DFT results

Ga2Si2O7 [P-1, triclinic] was studied in DFT-r2SCAN, where its total magnetic moment per formula unit equals 0.00 μB.

CuH4NiO4 [P-1] was studied in r2SCAN+rVV10 (remark: another spin order may be lower), where its total magnetic moment per formula unit equals 3.0 μB.